Al1 Ni1 Si1 (space group F-43m, cubic), spin-orbit: if heavy / phonons alone in r2SCAN, at 300 K / phonon contribution to the electrical resistivity at 300 K at the r2SCAN level, with any spin-orbit coupling (SOC) correction included 6.75 μΩ cm / r2SCAN electron mean free path at 300 K, including any spin-orbit correction 14.2 nm